DFT results

[DFT (r2SCAN)] Ge₂Rh₂Y [I4/mmm, #139], (103) facet, top layer Rh, then Ge: tensile surface stress averaged over directions = 0.0 N/m
[DFT (r2SCAN)] BaFeO₅Sr₂ [Immm, #71], (011) facet, top layer a half layer of Ba, then O: tensile surface stress averaged over directions = -0.5 N/m
[DFT (r2SCAN)] AuGa₂Sc₂ [P4/mbm, #127], (100) facet, top layer a half layer of Au, then Ga: tensile surface stress averaged over directions = 1.5 N/m
[DFT (r2SCAN)] CaGeO₈P₂ [C2/c, #15], (100) facet, top layer a half layer of Ca, then O: tensile surface stress averaged over directions = -1.0 N/m